With r2SCAN+D4, we obtain for monoclinic MgO₅Zn₄ (space group #12) a conventional cell volume of 191.0 Å³, a number of formula units Z of 2 and a volume per atom of 9.551 Å³.
Calculations on cubic palladium (space group #225) with GFN1-xTB (tight binding) yield a conventional cell volume (4 atoms) of 63.32 Å³ and a volume per atom of 15.83 Å³.
With SevenNet-0 (machine-learned potential), we obtain for IrPtNi3Al5 (space group P4mm) a conventional cell volume (Z = 1) of 129.6 Å³.
With rVV10, we obtain for OsOF3 (space group Cmcm) a conventional cell volume (Z = 4) of 241.1 Å³.
Calculations on tetragonal BaNiSnTe₄ (space group #82) with PET-MAD-S 1.6 (machine-learned potential) yield a conventional cell volume of 440.0 Å³, a number of atoms in the cell of 14 and a volume per atom of 31.43 Å³.
With PET-OMat-S (machine-learned potential), we obtain for rhombohedral BaFe₂HfO₆ (space group #146) a conventional cell volume (hexagonal axes, Z = 3) of 385.9 Å³ and a volume per atom of 12.86 Å³.
With r2SCAN, we obtain for 4H-germanium a conventional cell volume (8 atoms) of 183.0 Å³.
With r2SCAN, we obtain for orthorhombic Al₆FeNi₅ (space group #65) a conventional cell volume of 282.7 Å³ and a number of atoms in the cell of 24.